Computed values

| crystal | symmetry | functional | remark | E$_f$ [eV per atom] |
|---|---|---|---|---|
| BaMgCl4 | I41/a | r2SCAN+rVV10 | - | -2.59 |
| Bi$_5$PbBa$_4$ | C2/m | r2SCAN+rVV10 | - | -0.92 |
| TeSe$_3$O$_8$ | C2 | MACE-MPA-0 (machine-learned potential) | - | -0.93 |
| YCe$_2$Li$_3$Se$_6$ | C2/m | DFT (r2SCAN) | - | -1.94 |
| Ti$_2$ZnCaO$_6$ | C2/c | DFT (r2SCAN) | - | -3.00 |
| PbBaI | R$\bar{3}$m | optB88-vdW | doubtful: it includes the strain energy of another functional's geometry | -1.32 |
| Sc$_2$GeSe$_2$ | P4/nmm | DFT (r2SCAN) | - | -1.52 |
| ordered AlP$_{0.2}$Sb$_{0.8}$ | R3m | DFT-PBEsol | - | -0.16 |